{"compound": "Nb₈TiHf", "space_group": "Cmmm", "method": "rev-vdW-DF2", "unit cell volume [Å³]": 363.7, "number of formula units Z": 2}
{"compound": "Mo₂PrCsO₈", "space_group": "Pccm", "method": "HSE06", "unit cell volume (Z = 2) [Å³]": 421.7, "volume per atom [Å³]": 17.57}
{"compound": "TiRhCu", "space_group": "C2/c", "method": "HSE06", "unit cell volume [Å³]": 166.0, "number of atoms in the cell": 12}
{"compound": "Au₆PtMg", "space_group": "I4/mmm", "method": "r2SCAN", "unit cell volume (Z = 2) [Å³]": 273.4, "volume per atom [Å³]": 17.09}
{"compound": "GaNiRuMn", "space_group": "F4̄3m", "method": "HISS", "unit cell volume (16 atoms) [Å³]": 208.0, "volume per atom [Å³]": 13.00}
{"compound": "MgAl2GeO6", "space_group": "R3", "method": "HSE06", "unit cell volume (hexagonal axes) [Å³]": 270.0, "number of atoms in the cell": 30}
{"compound": "Ga₂AlInPSb₃", "space_group": "Cm", "method": "PBEsol", "unit cell volume (16 atoms) [Å³]": 443.9}
{"compound": "LaSbOSe₂", "space_group": "P4/nmm", "method": "rev-vdW-DF2", "unit cell volume [Å³]": 240.9, "number of formula units Z": 2}
{"compound": "Nb₂TaK₃O₉", "space_group": "Amm2", "method": "r2SCAN", "unit cell volume (30 atoms) [Å³]": 387.6, "volume per atom [Å³]": 12.92}
{"compound": "rock-salt YS", "space_group": "Fm3̄m", "method": "LDA", "unit cell volume [Å³]": 159.3, "number of formula units Z": 4}
{"compound": "SnMn₇", "space_group": "Amm2", "method": "r2SCAN", "unit cell volume (16 atoms) [Å³]": 253.8}
{"compound": "NiTe₂V₂O₁₀", "space_group": "P1̄", "method": "PBE+U", "unit cell volume (15 atoms) [Å³]": 184.5, "volume per atom [Å³]": 12.30}
{"compound": "FeCaOS", "space_group": "P6₃mc", "method": "PBE", "unit cell volume [Å³]": 134.8, "number of atoms in the cell": 8, "volume per atom [Å³]": 16.85}
{"compound": "AlRu₃Ti₂", "space_group": "P4/mmm", "method": "MACE-MPA-0 (machine-learned potential)", "unit cell volume [Å³]": 85.44, "number of atoms in the cell": 6}
{"compound": "ThCr2Si2-type ScCo₂Si₂", "method": "rev-vdW-DF2", "unit cell volume [Å³]": 134.8, "number of formula units Z": 2, "volume per atom [Å³]": 13.48}
{"compound": "Co₃Ni₂Ag", "space_group": "P4/mmm", "method": "r2SCAN+rVV10", "unit cell volume [Å³]": 70.40, "number of atoms in the cell": 6}